compound	symmetry	method	remark	result
TaW₃N₄	P3̄m1, trigonal	PBE	-	cell volume (Z = 1) 83.31 Å³
LaCo₂SbAs	Fmm2, orthorhombic	HSE06	doubtful	cell volume (20 atoms) 411.0 Å³